First-principles data

DFT (r2SCAN) run on hexagonal Au1 Be1 Hf1 in P6₃/mmc finished: density = 13.33 g/cm^3, ΔE vs. competing phases = 84 meV/atom, cohesive energy Ec = 4.93 eV atom⁻¹, density of states at the Fermi energy = 0.71 per eV per atom
r2SCAN+rVV10 run on TaI3Br in P-1 finished: density = 6.13 g/cm^3, ΔE vs. competing phases = 8 meV/atom, cohesive energy Ec = 3.50 eV atom⁻¹
r2SCAN+rVV10 run on rhombohedral Ca1 Ge1 Te2 in R-3m finished: density = 5.18 g/cm^3, cohesive energy Ec = 3.72 eV atom⁻¹
r2SCAN+rVV10 run on CaSeO4 in I41/a finished: density = 4.15 g/cm^3, ΔE vs. competing phases = -124 meV/atom, cohesive energy Ec = 4.60 eV atom⁻¹ [measured: density = 3.93 g/cm³ (tetragonal)]
r2SCAN+rVV10 run on rhombohedral Cl6 K1 Ta1 in R-3 finished: density = 3.16 g/cm^3, cohesive energy Ec = 3.98 eV atom⁻¹
DFT (r2SCAN) run on double perovskite Ba2ScTaO6 in Fm-3m finished: density = 7.09 g/cm^3, ΔE vs. competing phases = -103 meV/atom, cohesive energy Ec = 6.81 eV atom⁻¹
DFT (r2SCAN) run on orthorhombic Sc₂Mo₃O₁₂ finished: density = 3.06 g/cm^3, ΔE vs. competing phases = -67 meV/atom, cohesive energy Ec = 6.14 eV atom⁻¹
DFT (r2SCAN) run on orthorhombic N2 O6 Si3 in Fmm2 finished: density = 1.97 g/cm^3, ΔE vs. competing phases = 12 meV/atom, cohesive energy Ec = 6.16 eV atom⁻¹